With r²SCAN+rVV10, we obtain for CsSbO2 [Pma2] an atomic volume of 24.1 Å3/atom.